Computed values

With HSE06+D3, we obtain for orthorhombic Na2W2O7 (disodium ditungstate) [Cmce] (remark: D3 may have made this false) a unit-cell volume of 1228 Å³ and a number of formula units Z of 8.